BaY$_2$Te$_4$ (barium yttrium telluride) (Pnma), gap: HSE06, wavelength: 750, thickness: 500 by r2SCAN with independent particles and HSE06's gap -> spread of the onset of absorption between polarisations 0.23 eV, absorption coefficient at 750 nm 0.01 per μm, limiting solar efficiency of a film 500 nm thick 13.9 %, electronic permittivity by independent particles 7.32